Simulation summary

| compound | symmetry | theory | result |
|---|---|---|---|
| Zn3Mo2O9 | P21/m | r2SCAN | electronic dielectric constant 3.49; lowest optical phonon frequency at Γ 60 cm⁻¹; frequency of the highest optical mode at the Γ point (LO–TO splitting included) 1006 cm⁻¹ |
| NaFeSe2O8 | C2/m | r2SCAN+U and HSE06 | electronic dielectric constant 3.09; lattice contribution to the static dielectric constant 6.07; index of refraction (n) 1.76; refractive index anisotropy (Δn) 0.123; reflectance in the transparent region below the gap 0.075; α_el 15.7 Å³ per formula unit |
| CdCa2As2 | Cmc2_1 | r2SCAN and r2SCAN+rVV10 | electronic dielectric constant 9.22; lattice contribution to the static dielectric constant 7.67; index of refraction (n) 3.04; refractive index anisotropy (Δn) 0.091; reflectance in the transparent region below the gap 0.254; α_el 21.9 Å³ per formula unit |
| SnZnF4 | P-1 | r2SCAN | electronic dielectric constant 3.16; lattice contribution to the static dielectric constant 26.6; index of refraction (n) 1.78; refractive index anisotropy (Δn) 0.098; reflectance in the transparent region below the gap 0.078; α_el 8.17 Å³ per formula unit |
| SrLa3Mn3CrO12 | R3 | HSE06 | electronic dielectric constant 9.24; index of refraction (n) 3.04; refractive index anisotropy (Δn) 0.401; reflectance in the transparent region below the gap 0.255; α_el 41.1 Å³ per formula unit |
| Cs2AgI3 | Pnma | HSE06 | electronic dielectric constant 3.27; index of refraction (n) 1.81; refractive index anisotropy (Δn) 0.026; reflectance in the transparent region below the gap 0.083; α_el 27.8 Å³ per formula unit |
| Cs2Hg3I8·H2O | Cm | r2SCAN and r2SCAN+rVV10 | electronic dielectric constant 4.29; lattice contribution to the static dielectric constant 4.83; index of refraction (n) 2.07; refractive index anisotropy (Δn) 0.078; reflectance in the transparent region below the gap 0.122; α_el 72.9 Å³ per formula unit |
| ZrCuNS | R-3m | r2SCAN | electronic dielectric constant 9.74; lattice contribution to the static dielectric constant 11.6; index of refraction (n) 3.12; refractive index anisotropy (Δn) 0.169; reflectance in the transparent region below the gap 0.265; α_el 10.1 Å³ per formula unit |
| Li14P2O3N6 | P-3 | HSE06 | electronic dielectric constant 3.38; index of refraction (n) 1.84; refractive index anisotropy (Δn) 0.086; reflectance in the transparent region below the gap 0.087; α_el 23.1 Å³ per formula unit |
| Bi2MgMnO6 | R3 | HSE06 | electronic dielectric constant 6.03; index of refraction (n) 2.46; refractive index anisotropy (Δn) 0.063; reflectance in the transparent region below the gap 0.177; α_el 17.9 Å³ per formula unit |
| GaAgP2S6 | C2 | HSE06 | electronic dielectric constant 6.07; index of refraction (n) 2.46; refractive index anisotropy (Δn) 0.552; reflectance in the transparent region below the gap 0.179; α_el 30.8 Å³ per formula unit |
| BaSrS2 | R-3m | HSE06 | electronic dielectric constant 4.28; index of refraction (n) 2.07; refractive index anisotropy (Δn) 0.004; reflectance in the transparent region below the gap 0.121; α_el 14.9 Å³ per formula unit |